Formula  Space group  Theory  Remark  Total moment μ_tot [μB per formula unit]
SrNb4Se8  C2/m  r²SCAN+rVV10  -  0.00
Hf3P2S3  #10  r²SCAN+rVV10  -  0.00
Nd2MnN3 (neodymium manganese nitride)  #71  DFT (r2SCAN)  4f moments left out  0.00
Ba2TiMnO6  P4/mmm  DFT (PBE)  not the ground state  3.0
Sb3Te2  #166  rev-vdW-DF2  -  0.00
cubic Laves phase HfZn2  -  LAK  -  1.07
FeNiCu2 intermetallic  #119  DFT (r2SCAN)  another spin order may be lower  3.90
LiFeHf2O6 (lithium iron hafnium oxide)  #146  DFT (PBEsol)  another spin order may be lower  5.0
Heusler MnNi2Ge  Fm-3m  DFT-LDA  -  3.67
CaOsO3 (calcium osmium oxide)  #62  DFT (r2SCAN)  -  0.00
L12 NiPt3  #221  WC  doubtful; other calculations of this phase find no net moment  1.22
Cs4IO5  #79  r²SCAN+rVV10  -  1.0
Cs2InBi  R3  DFT (r2SCAN)  -  0.00
LaMoN3 (lanthanum molybdenum nitride)  #40  DFT (r2SCAN)  -  0.00
CsRb2FeCl5  I4/mcm  r²SCAN+U+rVV10  -  0.00
YCuMg3S5  C2/m  DFT (r2SCAN)  -  0.00